Compound	Space group	Method	Remark	Result
Ag2CuP	P63cm	r²SCAN+rVV10	-	net magnetic moment per formula unit 0.00 μB
Cs2HfF6 (cesium hexafluorohafnate)	P-3m1	PBE	-	magnetic moment per formula unit 0.00 μB
cubic perovskite KMnF3	Pm-3m	PBE	other calculations of this phase find no net moment	magnetic moment 5.0 μB/formula unit
Co3Hf	R-3m	r2SCAN	-	total spin moment 3.65 μB per formula unit
Li2TiSiO5 (lithium titanium silicate)	Pnma	r2SCAN	-	net magnetic moment per formula unit 0.00 μB
CsYCoS3	Cmcm	r²SCAN+rVV10	-	magnetic moment 0.00 μB/formula unit
CaPtC4N4	I4/m	r²SCAN+rVV10	-	total magnetic moment 0.00 μB/formula unit
Pd2ZrCeSb2	C2/m	PBEsol	-	net magnetic moment per formula unit 0.00 μB
YCr2Ge2	I4/mmm	AM05	-	total spin moment per formula unit 0.00 μB
TlSeO2F	P21/m	vdW-DF-cx	-	magnetic moment 0.00 μB per formula unit
Al4Au4La3	Immm	r2SCAN	-	magnetic moment 0.00 μB per formula unit
Ir2RhFe	P4/mmm	r2SCAN	-	net magnetic moment 0.00 μB/formula unit